Compound; Space group; Functional; Result
tetragonal Ba2AsH; P4/nmm, tetragonal; DFT (r2SCAN); conventional cell volume (8 atoms) 230.4 Å³
orthorhombic LaTaN3; Pmmm, orthorhombic; DFT (r2SCAN); conventional cell volume (Z = 2) 135.7 Å³
Sc2Ti2O7; C2/m; hybrid DFT (HSE06); "conventional cell volume 286.7 Å³; number of formula units Z 2"
KYTe2; R-3m; DFT (PBE); conventional cell volume (hexagonal axes, 12 atoms) 433.2 Å³
trigonal In3AlGa2N6; P31m, trigonal; DFT (PBE); conventional cell volume (12 atoms) 164.2 Å³
hexagonal Gd2SSe2; P-6m2, hexagonal; DFT (PBE); "conventional cell volume (5 atoms) 155.3 Å³; volume per atom 31.06 Å³"
α-Sr; -; r2SCAN+D3(BJ); conventional cell volume (4 atoms) 221.2 Å³
trigonal NiGe4; P3_121, trigonal; DFT (r2SCAN); "conventional cell volume 250.2 Å³; number of atoms in the cell 15"
monoclinic HfTi2O5; Cc, monoclinic; r2SCAN+U; "conventional cell volume 1787 Å³; number of atoms in the cell 160"
B1 SrO; -; AM05; conventional cell volume (8 atoms) 136.6 Å³
Sr2YTaO6; I4/m; DFT (r2SCAN); "conventional cell volume 282.4 Å³; number of formula units Z 2"
RbLuHgF6; P-6; DFT (r2SCAN); conventional cell volume (Z = 1) 123.1 Å³
triclinic HfTe8Cl6; P-1, triclinic; r2SCAN+rVV10; "conventional cell volume (Z = 2) 967.2 Å³; volume per atom 32.24 Å³"
C10H2F4O2S; P-1; r2SCAN+rVV10; conventional cell volume (Z = 2) 429.4 Å³
orthorhombic SrAg2GeS4; I222, orthorhombic; hybrid DFT (HSE06); "conventional cell volume 365.8 Å³; number of formula units Z 2; volume per atom 22.86 Å³"
DyCuOSe; P4/nmm; DFT (r2SCAN); conventional cell volume (Z = 2) 132.1 Å³